Computed values

[r2SCAN] Ba2Zn7Al (P-4m2, tetragonal): Zn–Zn nearest-neighbor distance = 2.58 angstrom, minimum Zn–Al interatomic distance = 2.62 angstrom, minimum Ba–Zn interatomic distance = 3.46 angstrom